First-principles data

[DFT-r2SCAN] ScPd2Ga2Sn [P-3m1]: interband ε2 (0.5 eV) = 65, interband ε2 (0.75 eV) = 43, interband ε2 (1 eV) = 32, interband ε2 (1.25 eV) = 31, interband ε2 (1.5 eV) = 27, interband ε2 (2 eV) = 17
[DFT-r2SCAN] FeNiPd4 intermetallic [No. 65]: interband ε2 (3 eV) = 10, interband ε2 (5 eV) = 4.9
[DFT-r2SCAN] CaPt3P [P4mm]: interband ε2 (3 eV) = 11, interband ε2 (5 eV) = 5.8
[DFT-r2SCAN] La6AgIn5 intermetallic [No. 65]: interband ε2 (0.5 eV) = 34, interband ε2 (0.75 eV) = 30, interband ε2 (1 eV) = 45, interband ε2 (1.25 eV) = 37, interband ε2 (1.5 eV) = 28, interband ε2 (2 eV) = 19
[DFT-r2SCAN] ScMnPd2 intermetallic [No. 225]: interband ε2 (0.5 eV) = 39, interband ε2 (0.75 eV) = 9.2, interband ε2 (1 eV) = 4.1, interband ε2 (1.25 eV) = 3.1, interband ε2 (1.5 eV) = 3.2, interband ε2 (2 eV) = 4.8
[r²SCAN+U+rVV10] K2AgCu2Cl6 [C2/m]: interband ε2 (0.5 eV) = 5.5, interband ε2 (0.75 eV) = 2.7, interband ε2 (1 eV) = 1.2, interband ε2 (1.25 eV) = 0.67, interband ε2 (1.5 eV) = 1.0, interband ε2 (2 eV) = 0.68
[DFT-r2SCAN] CdP3 (cadmium phosphide) [No. 59]: interband ε2 (3 eV) = 6.5, interband ε2 (5 eV) = 13
[DFT-r2SCAN] YAgIn2 [P4/mmm]: interband ε2 (3 eV) = 9.2, interband ε2 (5 eV) = 7.4